First-principles data

r2SCAN+rVV10 gives rhombohedral lithium molybdenum bromide Li2MoBr6 in R-3 a lowest q = 0 optical phonon frequency ν_opt (minus sign if imaginary) of 63.61 cm-1.

r2SCAN meta-GGA predicts that Mg4HgSe2Te3 in Imm2 (on the lattice of Mg4MnSe2Te3) has a lowest q = 0 optical phonon frequency ν_opt (minus sign if imaginary) of 20.22 cm-1.